Calculated properties

Formula & Symmetry & Method & Result \\
\hline
CaGeSe$_2$ & No. 11 & r²SCAN & conventional cell volume 237.0 Å³; number of formula units Z 2 \\
VMn$_2$Zn & No. 225 & GGA-PBEsol & conventional cell volume 191.5 Å³; number of formula units Z 4 \\
BaFe$_4$O$_7$ & No. 149 & r2SCAN+U & conventional cell volume (Z = 1) 159.8 Å³; volume per atom 13.32 Å³ \\
LaYRu$_4$ & No. 160 & r²SCAN & conventional cell volume (hexagonal axes, Z = 3) 330.7 Å³ \\
BaO & No. 216 & mBEEF & conventional cell volume (8 atoms) 206.5 Å³ \\
RbYLuF$_7$ & No. 38 & r2SCAN+D3(BJ) & conventional cell volume 332.7 Å³; number of formula units Z 2; volume per atom 16.64 Å³ \\
Sn$_7$Ge$_3$PbSi & No. 156 & GGA-PBEsol & conventional cell volume (12 atoms) 370.6 Å³ \\
TiCo2Al2 & R3m & MACE-MPA-0 (machine-learned potential) & conventional cell volume (hexagonal axes) 198.2 Å³; number of atoms in the cell 15; volume per atom 13.21 Å³ \\
Bi$_3$InSb$_2$Te$_9$ & No. 8 & SevenNet-0+D3(BJ) (machine-learned potential) & conventional cell volume (30 atoms) 965.5 Å³; volume per atom 32.18 Å³ \\
Na$_3$Li$_3$In$_2$F$_{12}$ & No. 230 & r²SCAN & conventional cell volume 2000 Å³; number of atoms in the cell 160; volume per atom 12.50 Å³ \\
Ga$_2$S$_2$Te & No. 109 & MS0 & conventional cell volume (Z = 4) 527.7 Å³ \\
Sr2SnO4 & P21/m & MS-B86bl & conventional cell volume 263.2 Å³; number of atoms in the cell 14 \\
SrNi$_3$O$_6$ & No. 63 & r2SCAN+rVV10 & conventional cell volume 480.8 Å³; number of atoms in the cell 40; volume per atom 12.02 Å³ \\
Ag$_2$Cu$_2$Al & No. 160 & EAM (force field) & conventional cell volume (hexagonal axes) 227.2 Å³; number of atoms in the cell 15 \\
HfPtNiCu & No. 216 & PET-OMat-S (machine-learned potential) & conventional cell volume (Z = 4) 238.5 Å³ \\
Tb$_2$MgPd$_2$ & No. 127 & r²SCAN & conventional cell volume 221.9 Å³; number of formula units Z 2 \\